First-principles data

## Bi₂Se₃ (bismuth selenide) [No. 186]
r2SCAN+rVV10 results
interlayer sliding barrier: 1.82 meV/Å²
interlayer sliding barrier (at the harder gap if there are two): 1.82 meV/Å²